Simulation summary

r²SCAN+rVV10 run on LaSbAs2 (Cm, No. 8) finished: states at the Fermi level per eV per atom of its element (La 5d) = 0.004, states at the Fermi level per eV per atom of its element (La 4f) = 0.002, states at the Fermi level per eV per atom of its element (Sb 5s) = 0.004, states at the Fermi level per eV per atom of its element (Sb 5p) = 0.017, states at the Fermi level per eV per atom of its element (As 4s) = 0.002, states at the Fermi level per eV per atom of its element (As 4p) = 0.010
r2SCAN run on ScPt2Au (P4/mmm, No. 123) finished: states at the Fermi level per eV per atom of its element (Sc 3d) = 0.040, states at the Fermi level per eV per atom of its element (Pt 5d) = 0.027, states at the Fermi level per eV per atom of its element (Au 5d) = 0.018
r2SCAN run on ScPt2Zn2Ga2 (R-3m, No. 166) finished: states at the Fermi level per eV per atom of its element (Sc 3d) = 1.06, states at the Fermi level per eV per atom of its element (Pt 5d) = 0.21, states at the Fermi level per eV per atom of its element (Zn 3d) = 0.016, states at the Fermi level per eV per atom of its element (Ga 4s) = 0.055, states at the Fermi level per eV per atom of its element (Ga 4p) = 0.48
r2SCAN run on La4Cu3Si (Pmm2, No. 25) finished: states at the Fermi level per eV per atom of its element (La 5d) = 1.11, states at the Fermi level per eV per atom of its element (La 4f) = 0.11, states at the Fermi level per eV per atom of its element (Cu 3d) = 0.079, states at the Fermi level per eV per atom of its element (Si 3p) = 0.37
r²SCAN+rVV10 run on Ba2SrSbN (P4/mmm) finished: states at the Fermi level per eV per atom of its element (Ba 5d) = 0.022, states at the Fermi level per eV per atom of its element (Sr 4d) = 0.008, states at the Fermi level per eV per atom of its element (Sb 5s) = 0.001, states at the Fermi level per eV per atom of its element (Sb 5p) = 0.004, states at the Fermi level per eV per atom of its element (N 2p) = 0.13
r2SCAN run on Sr2Ag2In (P4/mbm, No. 127) finished: states at the Fermi level per eV per atom of its element (Sr 4d) = 0.55, states at the Fermi level per eV per atom of its element (Ag 4d) = 0.033, states at the Fermi level per eV per atom of its element (In 5s) = 0.035, states at the Fermi level per eV per atom of its element (In 5p) = 0.99
r2SCAN run on Ti5Co4Ni (P4/mmm) finished: states at the Fermi level per eV per atom of its element (Ti 3d) = 0.91, states at the Fermi level per eV per atom of its element (Co 3d) = 0.21, states at the Fermi level per eV per atom of its element (Ni 3d) = 0.65
r2SCAN run on Cu3Au3Zn8 (P-1) finished: states at the Fermi level per eV per atom of its element (Cu 3d) = 0.082, states at the Fermi level per eV per atom of its element (Au 5d) = 0.058, states at the Fermi level per eV per atom of its element (Zn 3d) = 0.005